Calculated properties

Q: What does r2SCAN+rVV10 give for Ca(111) [Fm-3m]/W(111) [Im-3m]?
A: The separation work is 2.45 J/m2, the shortest nearest-neighbor distance across the interface is 2.86 angstrom and the CPD is -1.07 eV.

Q: What does r2SCAN+rVV10 give for BaPd(010) [Cmcm]/HfW2(111) [Fd-3m], coincidence cell 2?
A: The separation work is 2.46 J/m2, the shortest nearest-neighbor distance across the interface is 2.71 angstrom and the CPD is -2.96 eV.

Task: estimate the r2SCAN+rVV10 result for Ga4GeO8(20-1) [C2/m]/MgTe(11-20) [P63mc], coincidence cell 4.
Answer: separation work 0.628 J/m2, shortest nearest-neighbor distance across the interface 1.95 angstrom and interface dipole potential step ΔV 0.939 eV

Task: estimate the r2SCAN+rVV10 result for MgPd(110) [Pm-3m]/PdS2(001) [Pbca] (remark: this method failed a lab check: work of separation).
Answer: separation work 0.99 J/m2

Q: What does r2SCAN+rVV10 give for ZrO2(100) [Pca21]/HfO2(001) [P42/nmc]?
A: The separation work is 3.55 J/m2, the shortest nearest-neighbor distance across the interface is 2.14 angstrom and the interface dipole potential step ΔV is -0.43 eV.

Q: What does r2SCAN+rVV10 give for Nb3Si2(100) [P4/mbm]/PdS2(001) [Pbca] (remark: this method failed a lab check: work of separation)?
A: The separation work is 2.64 J/m2.

Task: estimate the r2SCAN+rVV10 result for 4H SiC(10-10) on Pm-3m CsPbF3(100).
Answer: separation work 0.97 J/m2, shortest nearest-neighbor distance across the interface 1.67 angstrom and interface dipole potential step ΔV 1.73 eV

Q: What does r2SCAN+rVV10 give for CuAl2(110) [I4/mcm]/AuSn(10-11) [P63/mmc]?
A: The separation work is 1.92 J/m2, the shortest nearest-neighbor distance across the interface is 2.48 angstrom and the CPD is -0.21 eV.